Calculated properties

We ran r2SCAN on Ga1 Ir1 O6 Sr2 [P21/c] and found that its mean atoms-in-molecules (AIM) basin volume for Sr is 15.3 Å^3, its mean atoms-in-molecules (AIM) basin volume for Ga is 6.7 Å^3, its mean atoms-in-molecules (AIM) basin volume for Ir is 10.9 Å^3 and its mean atoms-in-molecules (AIM) basin volume for O is 11.9 Å^3. When K2BiSi3O9 [R3] is calculated with r2SCAN, the mean atoms-in-molecules (AIM) basin volume for K is 21.3 Å^3, the mean atoms-in-molecules (AIM) basin volume for Bi is 14.8 Å^3, the mean atoms-in-molecules (AIM) basin volume for Si is 2.8 Å^3 and the mean atoms-in-molecules (AIM) basin volume for O is 17.9 Å^3. When As2 Na1 Nb1 O7 [P1] is calculated with r2SCAN, the mean atoms-in-molecules (AIM) basin volume for Na is 9.6 Å^3, the mean atoms-in-molecules (AIM) basin volume for Nb is 9.5 Å^3, the mean atoms-in-molecules (AIM) basin volume for As is 12.1 Å^3 and the mean atoms-in-molecules (AIM) basin volume for O is 15.5 Å^3. When Ga4 In5 Sn1 [Cm] is calculated with r2SCAN, the mean atoms-in-molecules (AIM) basin volume for In is 25.1 Å^3, the mean atoms-in-molecules (AIM) basin volume for Ga is 21.2 Å^3 and the mean atoms-in-molecules (AIM) basin volume for Sn is 28.6 Å^3. We ran r2SCAN+rVV10 on ordered KSbTe1.5S0.5 [P1] and found that its mean atoms-in-molecules (AIM) basin volume for K is 22.3 Å^3, its mean atoms-in-molecules (AIM) basin volume for Sb is 29.6 Å^3, its mean atoms-in-molecules (AIM) basin volume for Te is 48.0 Å^3 and its mean atoms-in-molecules (AIM) basin volume for S is 35.7 Å^3. When Ca6PdSi2 [P-62m] is calculated with r2SCAN, the mean atoms-in-molecules (AIM) basin volume for Ca is 16.6 Å^3, the mean atoms-in-molecules (AIM) basin volume for Pd is 51.0 Å^3 and the mean atoms-in-molecules (AIM) basin volume for Si is 48.7 Å^3. When Ce2VZnAs2O2 [P-4m2] is calculated with r2SCAN, the mean atoms-in-molecules (AIM) basin volume for Ce is 18.7 Å^3, the mean atoms-in-molecules (AIM) basin volume for V is 13.0 Å^3, the mean atoms-in-molecules (AIM) basin volume for Zn is 14.5 Å^3, the mean atoms-in-molecules (AIM) basin volume for As is 27.7 Å^3 and the mean atoms-in-molecules (AIM) basin volume for O is 12.6 Å^3. We ran r2SCAN on Ge2 Y2 Zr1 [P4/mbm] and found that its mean atoms-in-molecules (AIM) basin volume for Y is 16.9 Å^3, its mean atoms-in-molecules (AIM) basin volume for Zr is 24.2 Å^3 and its mean atoms-in-molecules (AIM) basin volume for Ge is 28.5 Å^3. We ran r2SCAN+rVV10 on Pt1 S1 Se1 [P3m1] and found that its mean atoms-in-molecules (AIM) basin volume for Pt is 17.0 Å^3, its mean atoms-in-molecules (AIM) basin volume for Se is 22.0 Å^3 and its mean atoms-in-molecules (AIM) basin volume for S is 20.5 Å^3. When Cs2Sn2SeS2 [C2/m] is calculated with r2SCAN+rVV10, the mean atoms-in-molecules (AIM) basin volume for Cs is 36.6 Å^3, the mean atoms-in-molecules (AIM) basin volume for Sn is 26.1 Å^3, the mean atoms-in-molecules (AIM) basin volume for Se is 36.5 Å^3 and the mean atoms-in-molecules (AIM) basin volume for S is 34.6 Å^3. We ran r2SCAN on Ga1 Sr2 Zn1 [P4/mmm] and found that its mean atoms-in-molecules (AIM) basin volume for Sr is 21.5 Å^3, its mean atoms-in-molecules (AIM) basin volume for Zn is 35.7 Å^3 and its mean atoms-in-molecules (AIM) basin volume for Ga is 38.3 Å^3. We ran r2SCAN on Au2 Ca7 Pd2 [Imm2] and found that its mean atoms-in-molecules (AIM) basin volume for Ca is 16.6 Å^3, its mean atoms-in-molecules (AIM) basin volume for Pd is 47.6 Å^3 and its mean atoms-in-molecules (AIM) basin volume for Au is 46.8 Å^3. We ran r2SCAN+rVV10 on Bi1 Br6 In1 Na2 [R3] and found that its mean atoms-in-molecules (AIM) basin volume for Na is 9.6 Å^3, its mean atoms-in-molecules (AIM) basin volume for Bi is 22.6 Å^3, its mean atoms-in-molecules (AIM) basin volume for In is 31.3 Å^3 and its mean atoms-in-molecules (AIM) basin volume for Br is 41.6 Å^3. We ran r2SCAN+rVV10 on Nd2B6O10(OH)4·H2O [C2/c] and found that its mean atoms-in-molecules (AIM) basin volume for Nd is 16.4 Å^3, its mean atoms-in-molecules (AIM) basin volume for H is 1.5 Å^3, its mean atoms-in-molecules (AIM) basin volume for B is 1.3 Å^3 and its mean atoms-in-molecules (AIM) basin volume for O is 14.7 Å^3. When In2 O9 Pb2 Si2 [Pna21] is calculated with r2SCAN, the mean atoms-in-molecules (AIM) basin volume for Pb is 25.2 Å^3, the mean atoms-in-molecules (AIM) basin volume for In is 11.7 Å^3, the mean atoms-in-molecules (AIM) basin volume for Si is 2.8 Å^3 and the mean atoms-in-molecules (AIM) basin volume for O is 15.1 Å^3. We ran r2SCAN on Ca1 S8 Ta4 [P63/mmc] and found that its mean atoms-in-molecules (AIM) basin volume for Ca is 14.2 Å^3, its mean atoms-in-molecules (AIM) basin volume for Ta is 13.0 Å^3 and its mean atoms-in-molecules (AIM) basin volume for S is 26.0 Å^3. We ran r2SCAN on inverse spinel NiIn2S4 [Imma] and found that its mean atoms-in-molecules (AIM) basin volume for Ni is 10.8 Å^3, its mean atoms-in-molecules (AIM) basin volume for In is 17.2 Å^3 and its mean atoms-in-molecules (AIM) basin volume for S is 25.3 Å^3. We ran r2SCAN+rVV10 on Co1 La3 Te1 [Pnma] and found that its mean atoms-in-molecules (AIM) basin volume for La is 26.4 Å^3, its mean atoms-in-molecules (AIM) basin volume for Co is 26.7 Å^3 and its mean atoms-in-molecules (AIM) basin volume for Te is 40.5 Å^3. When Fe2 Li2 O11 Si4 [P-1] is calculated with r2SCAN+U, the mean atoms-in-molecules (AIM) basin volume for Li is 3.4 Å^3, the mean atoms-in-molecules (AIM) basin volume for Fe is 9.9 Å^3, the mean atoms-in-molecules (AIM) basin volume for Si is 2.8 Å^3 and the mean atoms-in-molecules (AIM) basin volume for O is 15.6 Å^3. We ran r2SCAN on Au4 Sc1 V1 [P4/mmm] and found that its mean atoms-in-molecules (AIM) basin volume for Sc is 10.1 Å^3, its mean atoms-in-molecules (AIM) basin volume for V is 10.9 Å^3 and its mean atoms-in-molecules (AIM) basin volume for Au is 21.0 Å^3. We ran r2SCAN on Y2Ti2O7 [C2/m] and found that its mean atoms-in-molecules (AIM) basin volume for Y is 13.1 Å^3, its mean atoms-in-molecules (AIM) basin volume for Ti is 7.9 Å^3 and its mean atoms-in-molecules (AIM) basin volume for O is 17.2 Å^3. When Cr1 Cu1 Ga1 O4 [P4122] is calculated with r2SCAN+U, the mean atoms-in-molecules (AIM) basin volume for Cu is 10.8 Å^3, the mean atoms-in-molecules (AIM) basin volume for Ga is 6.9 Å^3, the mean atoms-in-molecules (AIM) basin volume for Cr is 7.5 Å^3 and the mean atoms-in-molecules (AIM) basin volume for O is 11.5 Å^3. We ran r2SCAN on S1 Zn2 Zr4 [C2/m] and found that its mean atoms-in-molecules (AIM) basin volume for Zr is 17.6 Å^3, its mean atoms-in-molecules (AIM) basin volume for Zn is 22.3 Å^3 and its mean atoms-in-molecules (AIM) basin volume for S is 20.9 Å^3. When C1 La4 Se3 [P2/c] is calculated with r2SCAN+rVV10, the mean atoms-in-molecules (AIM) basin volume for La is 22.9 Å^3, the mean atoms-in-molecules (AIM) basin volume for C is 22.6 Å^3 and the mean atoms-in-molecules (AIM) basin volume for Se is 32.6 Å^3. When Cs7 P4 Ta1 [Pmn21] is calculated with r2SCAN+rVV10, the mean atoms-in-molecules (AIM) basin volume for Cs is 38.5 Å^3, the mean atoms-in-molecules (AIM) basin volume for Ta is 16.9 Å^3 and the mean atoms-in-molecules (AIM) basin volume for P is 41.4 Å^3. We ran r2SCAN on Cu2 Ga1 Pt4 [P1] and found that its mean atoms-in-molecules (AIM) basin volume for Pt is 16.8 Å^3, its mean atoms-in-molecules (AIM) basin volume for Cu is 10.7 Å^3 and its mean atoms-in-molecules (AIM) basin volume for Ga is 10.6 Å^3. When In2S3 [R-3] is calculated with r2SCAN, the mean atoms-in-molecules (AIM) basin volume for In is 15.3 Å^3 and the mean atoms-in-molecules (AIM) basin volume for S is 28.2 Å^3. We ran r2SCAN on Fe1 Ir2 Rh9 [P4/mmm] and found that its mean atoms-in-molecules (AIM) basin volume for Fe is 10.0 Å^3, its mean atoms-in-molecules (AIM) basin volume for Rh is 13.8 Å^3 and its mean atoms-in-molecules (AIM) basin volume for Ir is 15.2 Å^3. When Re3 Si5 Tb2 [P4/mnc] is calculated with r2SCAN, the mean atoms-in-molecules (AIM) basin volume for Tb is 16.0 Å^3, the mean atoms-in-molecules (AIM) basin volume for Re is 19.5 Å^3 and the mean atoms-in-molecules (AIM) basin volume for Si is 15.1 Å^3. We ran r2SCAN on Au12 Mg3 Ti1 [P4/mmm] and found that its mean atoms-in-molecules (AIM) basin volume for Mg is 5.7 Å^3, its mean atoms-in-molecules (AIM) basin volume for Ti is 10.3 Å^3 and its mean atoms-in-molecules (AIM) basin volume for Au is 20.9 Å^3. When Ag1 Al1 Ga1 Zr1 [Pmmm] is calculated with r2SCAN, the mean atoms-in-molecules (AIM) basin volume for Zr is 15.2 Å^3, the mean atoms-in-molecules (AIM) basin volume for Ag is 20.8 Å^3, the mean atoms-in-molecules (AIM) basin volume for Ga is 18.9 Å^3 and the mean atoms-in-molecules (AIM) basin volume for Al is 15.2 Å^3. When Eu1 Lu2 Te4 [P2/m] is calculated with r2SCAN+rVV10, the mean atoms-in-molecules (AIM) basin volume for Eu is 21.6 Å^3, the mean atoms-in-molecules (AIM) basin volume for Lu is 15.8 Å^3 and the mean atoms-in-molecules (AIM) basin volume for Te is 45.9 Å^3.